{"compound": "MgCdHg3S5", "space_group": "R3m", "method": "BLYP", "volume of the conventional unit cell (hexagonal axes) [Å³]": 840.4, "number of atoms in the cell": 30, "volume per atom [Å³]": 28.01}